Simulation summary

In3 Mg2 Pd2 (C2/m) by DFT-r2SCAN (remark: metallic, and in good metals electrons carry most of the heat) => bulk over shear modulus 2.52, longitudinal sound speed 4.09 km/s, transverse sound speed 2.08 km/s, mean sound speed 2.33 km/s, Debye temperature 255 K, minimum lattice thermal conductivity 0.62 W/(m K)
Ge1 Pt1 Zr1 (F$\bar{4}$3m), at 4.5 GPa by DFT-r2SCAN => lattice constant a 6.115 Å, density 10.42 g/cm³, mean distance to the nearest neighbour 2.648 Å, shortest distance from Zr to its first shell of neighbours 2.648 Å, longest distance from Zr to its first shell of neighbours 2.648 Å, change in volume -2.647 %
Ag1 Mg6 Sc1 (P$\bar{6}$m2) by DFT-r2SCAN => colour CIELAB (L*) 87, colour CIELAB (a*) -1, colour CIELAB (b*) 1, colour CIELAB (C*) 2
Cd2 S4 Si1(0 0 1) surface (I$\bar{4}$), slab: large by the study of adsorption in HSE06+D4 (starting from r2SCAN's structures) => adsorption energy of H by HSE06+D4 0.43 eV